rVV10 gives CdAt2 (R-3m) a cell volume V (hexagonal axes, 9 atoms) of 357.1 Å³ and a volume per atom of 39.68 Å³.

DFT (PBEsol) predicts that L21 SnMnNi2 has a cell volume (16 atoms) of 212.0 Å³.

r2SCAN meta-GGA gives NbRuSi (F-43m) a volume of the unit cell (12 atoms) of 206.0 Å³.

r2SCAN meta-GGA gives PbGe3O8 (R-3) a cell volume (hexagonal axes, 36 atoms) of 346.8 Å³.

DFT (PBE) predicts that HfZr2TiO8 (Pm) has a unit cell volume of 138.2 Å³ and a number of atoms in the cell of 12.

DFT (PBE) gives AgLi (R-3m) a unit cell volume (hexagonal axes, Z = 3) of 99.80 Å³ and a volume per atom of 16.63 Å³.

r2SCAN meta-GGA predicts that MgLu2O4 (Cmcm) has a volume of the conventional unit cell of 346.9 Å³ and a number of formula units Z of 4.

PET-OMat-S (machine-learned potential) gives CoV8 (I4/mmm) a volume of the unit cell of 234.0 Å³ and a number of formula units Z of 2.

PET-OMat-S (machine-learned potential) gives In3GaAs4 (R3m) a unit cell volume (hexagonal axes) of 677.3 Å³, a number of atoms in the cell of 24 and a volume per atom of 28.22 Å³.

SOGGA gives InMo3 (P4/mmm) a unit-cell volume (Z = 1) of 66.01 Å³.

MACE-MPA-0+D3(BJ) (machine-learned potential) predicts that AlGaO3 (R3c) has a unit-cell volume (hexagonal axes, Z = 6) of 274.5 Å³.

HSE06 hybrid DFT predicts that Zn2Y3 (Cmmm) has a unit cell volume (10 atoms) of 261.6 Å³.

r2SCAN meta-GGA gives Nb3MgSe6 (P6_322) a unit cell volume of 430.0 Å³ and a number of formula units Z of 2.

DFT (PBEsol) gives PtMgTe (F-43m) a cell volume of 253.6 Å³ and a number of formula units Z of 4.

BEEF-vdW gives Hg5S3Te2 (Imm2) a cell volume (20 atoms) of 633.6 Å³.

HSE06 hybrid DFT gives Pb2SnTeO4Br2 (Amm2) a unit cell volume of 409.2 Å³ and a number of formula units Z of 2.

r2SCAN meta-GGA predicts that WAlInS6 (P-31c) has a cell volume V (18 atoms) of 361.1 Å³.

r2SCAN meta-GGA gives IrMnTe4 (P-3m1) a unit cell volume (Z = 1) of 156.5 Å³.

SevenNet-0 (machine-learned potential) predicts that ordered Ge0.5Sn0.5Te0.5Se0.5 (Cm) (remark: doubtful: it relaxed to a cell whose proportions differ from the given one's by over 8%) has a volume of the conventional unit cell of 468.5 Å³, a number of atoms in the cell of 16 and a volume per atom of 29.28 Å³.

DFT (PBEsol) gives ordered CdS0.5Se0.25Te0.25 (Cm) a unit cell volume (16 atoms) of 445.3 Å³.

r2SCAN+U gives TiFe8O14 (R3) a conventional cell volume (hexagonal axes) of 2134 Å³ and a number of atoms in the cell of 207.

DFT (PBE) predicts that ordered Zr0.5Ti0.5N (P4/mmm) has a unit-cell volume of 43.87 Å³ and a number of atoms in the cell of 4.

PET-OMAD-S (machine-learned potential) predicts that Ga2MgSSe3 (P1) has a unit cell volume (Z = 1) of 168.7 Å³ and a volume per atom of 24.10 Å³.

HSE06 hybrid DFT predicts that HgCaAs (C2/m) has a unit cell volume of 310.2 Å³ and a number of formula units Z of 4.